Computed values

Task: estimate the DFT (LDA) result for the (0001) surface of C40 CrSi2 (No. 180) (12.6 Å film) (remark: doubtful: it includes the strain energy of another functional's geometry).
Answer: surface energy per unit area 2.2 J m-2